Computed values

With DFT-r2SCAN, we obtain for Ag2ZrSc3 (space group No. 123) a distance to the convex hull of 22 meV per atom, a cohesion energy of 4.09 eV/atom, a DOS at the Fermi level of 0.87 per eV per atom, a bare linear specific-heat coefficient γb of 12.30 mJ/(mol K²) and a ρ of 5.77 g/cc.

With PBEsol+DMFT, we obtain for Ni2TiCoN (space group No. 123) a coefficient of the T-linear term in the electronic heat capacity of 17.055 mJ/(mol K²).

With r2SCAN+rVV10, we obtain for C2H3N (acetonitrile) (space group No. 36) a vibrational entropy at 50 K of 8.4 J/(mol K), a vibrational entropy at 100 K of 27.6 J/(mol K), a vibrational entropy at 200 K of 58.8 J/(mol K), a vibrational entropy at 298 K of 82.8 J/(mol K), a vibrational entropy at 600 K of 137.4 J/(mol K) and a vibrational entropy at 1000 K of 190.2 J/(mol K).

With DFT-r2SCAN, we obtain for In2Ca4O (space group No. 141) a distance to the convex hull of 24 meV per atom, a cohesion energy of 3.55 eV/atom, a DOS at the Fermi level of 0.14 per eV per atom, a bare linear specific-heat coefficient γb of 2.31 mJ/(mol K²) and a ρ of 4.03 g/cc.

With PBEsol+DMFT, we obtain for the (1 1 0) surface plane of AlNiP (space group No. 216) (film 7.7 angstroms in thickness) a coefficient of the T-linear term in the electronic heat capacity of 1.743 mJ/(mol K²).

With DFT-r2SCAN, we obtain for TiNbNiAu (space group P4mm) a distance to the convex hull of 61 meV per atom, a cohesion energy of 5.10 eV/atom, a DOS at the Fermi level of 0.50 per eV per atom, a bare linear specific-heat coefficient γb of 4.72 mJ/(mol K²), a ρ of 10.6 g/cc and an E_form (SOC) of -0.322 eV/atom.

With DFT-r2SCAN, we obtain for Bi2SnTi6 (space group No. 189) a distance to the convex hull of 99 meV per atom, a cohesion energy of 4.19 eV/atom, a DOS at the Fermi level of 0.38 per eV per atom, a bare linear specific-heat coefficient γb of 8.10 mJ/(mol K²), a ρ of 7.67 g/cc and an E_form (SOC) of -0.174 eV/atom.

Calculations on Sn4AsTe3 (space group No. 123) with r2SCAN+rVV10 yield a distance to the convex hull of 57 meV per atom, a cohesion energy of 3.23 eV/atom, a DOS at the Fermi level of 0.39 per eV per atom, a bare linear specific-heat coefficient γb of 7.36 mJ/(mol K²), a ρ of 6.57 g/cc and an E_form (SOC) of -0.169 eV/atom.

With DFT-r2SCAN, we obtain for Co4YCaGe4 (space group No. 123) a distance to the convex hull of 6 meV per atom, a cohesion energy of 4.53 eV/atom, a DOS at the Fermi level of 0.39 per eV per atom, a bare linear specific-heat coefficient γb of 9.2 mJ/(mol K²) and a ρ of 6.84 g/cc.

Calculations on MnBaLiH6 (space group No. 187) with DFT-r2SCAN yield a distance to the convex hull of 59 meV per atom, a cohesion energy of 2.65 eV/atom, a DOS at the Fermi level of 0.16 per eV per atom, a bare linear specific-heat coefficient γb of 3.42 mJ/(mol K²) and a ρ of 3.39 g/cc.

With r2SCAN+U, we obtain for MnO5S (space group No. 62) a heat capacity at constant volume (50 K) of 12.6 J/(mol K), a heat capacity at constant volume (100 K) of 39.9 J/(mol K), a heat capacity at constant volume (200 K) of 84.0 J/(mol K), a heat capacity at constant volume (298 K) of 111.3 J/(mol K), a heat capacity at constant volume (600 K) of 149.8 J/(mol K) and a heat capacity at constant volume (1000 K) of 164.5 J/(mol K).

With PET-OMAD-S (machine-learned potential), we obtain for Pt4Sc3YSb4 (space group No. 215) an average linear thermal expansion coefficient at 300 K of 9.116 ×10⁻⁶ K⁻¹, a thermodynamic Grüneisen parameter γth at 300 K of 1.730, a CP(T = 300 K) of 289.2 J/(mol K) and a S_298.15 of 433.3 J/(mol K).

With DFT-r2SCAN, we obtain for W4TaZr (space group No. 216) a distance to the convex hull of 78 meV per atom, a cohesion energy of 7.64 eV/atom, a DOS at the Fermi level of 0.42 per eV per atom, a bare linear specific-heat coefficient γb of 5.94 mJ/(mol K²), a ρ of 15.62 g/cc and an E_form (SOC) of -0.043 eV/atom.

Calculations on Nd4N2Te3 (space group No. 62) with r2SCAN+rVV10 yield a heat capacity at constant volume (50 K) of 90.0 J/(mol K), a heat capacity at constant volume (100 K) of 145.8 J/(mol K), a heat capacity at constant volume (200 K) of 187.2 J/(mol K), a heat capacity at constant volume (298 K) of 203.4 J/(mol K), a heat capacity at constant volume (600 K) of 218.7 J/(mol K) and a heat capacity at constant volume (1000 K) of 222.3 J/(mol K).

With DFT-PBEsol, we obtain for ordered In0.2Al0.8As0.8Sb0.2 (space group No. 44) a lowest optical-branch frequency at the BZ center (negative for an imaginary mode) of 49.84 cm⁻¹, an average linear thermal expansion coefficient at 300 K of 3.337 ×10⁻⁶ K⁻¹, a thermodynamic Grüneisen parameter γth at 300 K of 0.432, a CP(T = 300 K) of 45.24 J/(mol K) and a S_298.15 of 63.90 J/(mol K).

With DFT-r2SCAN, we obtain for Pt3DyB (space group No. 99) (remark: 4f levels left out) a distance to the convex hull of 0.0 meV per atom, a DOS at the Fermi level of 0.16 per eV per atom, a bare linear specific-heat coefficient γb of 1.85 mJ/(mol K²), a ρ of 16 g/cc and an E_form (SOC) of -0.991 eV/atom.